Calculated properties

SrGa$_{2}$Al$_{4}$ (Cmmm)
functional: r2SCAN
volume: 19.7 Å³/atom

MgHgGe$_{2}$P$_{4}$ (I$\bar{4}$)
functional: r²SCANh
volume: 22.0 Å³/atom

Rb$_{2}$CeO$_{3}$ (C2/m)
functional: r2SCAN
volume: 19.2 Å³/atom

Nb$_{33}$B$_{6}$N$_{14}$ (P321)
functional: PBEsol
volume: 12.8 Å³/atom

AgCu$_{3}$ (C2/m)
functional: LDA
volume: 12.2 Å³/atom

Ti$_{4}$VIr$_{3}$ (Pmmm)
functional: r2SCAN
volume: 14.7 Å³/atom

SnPtSSe3 (Pm)
functional: HSE06+D3
volume: 22.9 Å³/atom

HgSnPo (P4/nmm)
functional: r²SCAN+rVV10
volume: 31.2 Å³/atom